FeCo₃ (R-3m, #166) / r2SCAN meta-GGA / volume of the unit cell (hexagonal axes): 133.2 Å³ / number of atoms in the cell: 12
KNaZn3O4 (Cm) / GGA-PBEsol / volume of the unit cell: 241.6 Å³ / number of atoms in the cell: 18
CdZnO₂ (P-6m2, #187) / MACE-MPA-0 (machine-learned potential) / conventional cell volume (4 atoms): 56.68 Å³
SrNi (P63/mmc) / r2SCAN meta-GGA / volume of the conventional unit cell (Z = 6): 357.0 Å³
Fe2As (P4/nmm) / OFR2 / unit-cell volume: 78.42 Å³ / number of atoms in the cell: 6
K₄Br₃Cl (Imm2, #44) / PET-OMAD-S+D3(BJ) (machine-learned potential) / volume of the conventional unit cell (16 atoms): 634.5 Å³
Fe₃PtB₂ (P-1, #2) / r2SCAN meta-GGA / unit cell volume (Z = 2): 121.8 Å³
LiAs3O4Cl2 (Cc) / r²SCAN+rVV10 / unit-cell volume: 662.0 Å³ / number of atoms in the cell: 40 / volume per atom: 16.55 Å³
CaAg5 (P6/mmm) / r2SCAN meta-GGA / unit-cell volume: 124.6 Å³ / number of atoms in the cell: 6 / volume per atom: 20.76 Å³
SbCl₅ (antimony(V) chloride) (P2₁/c, #14) / r²SCAN+D4 / unit cell volume (Z = 8): 1332 Å³ / volume per atom: 27.75 Å³
WAl₈ (I4/mmm, #139) / HSE06 hybrid DFT / conventional cell volume: 284.7 Å³ / number of atoms in the cell: 18
MoCu₄ (I4/m, #87) / DFT-LDA / unit cell volume: 117.5 Å³ / number of formula units Z: 2
Y4PSe2Te (P2/m) / MACE-MPA-0 (machine-learned potential) / cell volume: 201.6 Å³ / number of atoms in the cell: 8
Li₂Mn₃F₁₂ (P312, #149) / r²SCAN+U / volume of the unit cell: 182.4 Å³ / number of formula units Z: 1
Ba₂AsCl (P4/mmm, #123) / rSCAN / volume of the unit cell: 143.7 Å³ / number of atoms in the cell: 4
YMg₃ (R-3m, #166) / GGA-PBE / conventional cell volume (hexagonal axes, 60 atoms): 1521 Å³
CaIrO3-type Al2O3 (Cmcm) / MACE-MPA-0 (machine-learned potential) / unit cell volume: 168.6 Å³ / number of formula units Z: 4
NaLaPd10 (P6/mmm) / GGA-PBE / conventional cell volume (12 atoms): 224.9 Å³ / volume per atom: 18.74 Å³
Li2IrF6 (P-31m) / r2SCAN meta-GGA / unit-cell volume: 93.33 Å³ / number of formula units Z: 1 / volume per atom: 10.37 Å³
KAlS2 (C2) / r2SCAN meta-GGA / unit cell volume (16 atoms): 485.2 Å³
In₃PAs₂ (Pmm2, #25) / r²SCAN+D3(BJ) / unit cell volume: 325.9 Å³ / number of atoms in the cell: 12 / volume per atom: 27.16 Å³
Hf₅RhRu₄ (P4/mmm, #123) / PET-OMat-S (machine-learned potential) / unit cell volume: 171.2 Å³ / number of formula units Z: 1
CoPd₃Cu₂Sn₆ (P-3m1, #164) / SevenNet-l3i5 (machine-learned potential) / conventional cell volume: 234.4 Å³ / number of formula units Z: 1 / volume per atom: 19.54 Å³
Ta3W3C5 (Cm) / GGA-PBEsol / unit-cell volume (Z = 2): 249.2 Å³